Calculated properties

[DFT (PBEsol)] intermetallic YbCu2 (No. 227), lattice parameters set to YbPt2 values (remark: 4f moments left out): net spin moment = 0.00 μB/atom
[r2SCAN+rVV10] Cs3Np3ZrS8 (R-3m): net spin moment = 0.80 μB/atom
[r2SCAN meta-GGA] intermetallic Sr2MnPt4Ga3 (No. 115): net spin moment = 0.00 μB/atom
[r2SCAN+rVV10] rubidium palladium hydride (Rb6PdH2) (No. 139) (remark: the magnetic order is undecided): net spin moment = 0.03 μB/atom
[HSE06 hybrid DFT] bismuth gold oxide (BiAuO2) (No. 11): net spin moment = 0.00 μB/atom
[HSE06 hybrid DFT] iron aluminum silicide (Fe14AlSi) (No. 65): net spin moment = 2.48 μB/atom
[HSE06 hybrid DFT] TiVS3Se (No. 6): net spin moment = 0.20 μB/atom
[HSE06 hybrid DFT] Mn2N (Pnnm), +1% biaxial strain in the (001) plane: net spin moment = 2.13 μB/atom
[r2SCAN meta-GGA] Cr2VBO6 (No. 2): net spin moment = 0.00 μB/atom
[r2SCAN meta-GGA] intermetallic Fe2Co2Cu5Au3 (No. 8), (001) biaxial strain, ε = -1.5%: net spin moment = 0.83 μB/atom
[r2SCAN meta-GGA] Mg2In12Sn10PTe23 (No. 44): net spin moment = 0.00 μB/atom
[r2SCAN+rVV10] silver gallium arsenide (AgGa2As) (No. 123): net spin moment = 0.00 μB/atom
[r2SCAN meta-GGA] FeRuIrGa (F-43m): net spin moment = 1.05 μB/atom
[optB86b-vdW] YbMn2Ge2 (I4/mmm), (100) surface, 7.8 Å film (remark: 4f moments left out): net spin moment = 0.88 μB/atom
[r2SCAN meta-GGA] magnesium beryllium nitride (MgBe2N2) (No. 164): net spin moment = 0.00 μB/atom
[HSE06 hybrid DFT] strontium titanium oxide (SrTi4O9) (No. 85): net spin moment = 0.00 μB/atom
[DFT (PBEsol)] intermetallic MnCo4In3 (No. 166), (0001) biaxial strain, ε = +1%: net spin moment = 0.68 μB/atom
[r2SCAN meta-GGA] yttrium nitride (YN) (No. 194): net spin moment = 0.00 μB/atom
[DFT-LDA] FeN4 (P-1), -1% biaxial strain in the (001) plane: net spin moment = 0.03 μB/atom
[HSE06 hybrid DFT] Rb2MoH4Br2 (No. 139): net spin moment = 0.22 μB/atom
[BEEF-vdW] intermetallic Co2PtCu4 (No. 1): net spin moment = 0.50 μB/atom
[r2SCAN+U] Zn2Co3O8 (P63mc): net spin moment = 0.00 μB/atom
[r2SCAN meta-GGA] FeSn4 (I4/mmm): net spin moment = 0.36 μB/atom
[r2SCAN+U] CaFe3Si2O8(OH) (No. 62): net spin moment = 0.00 μB/atom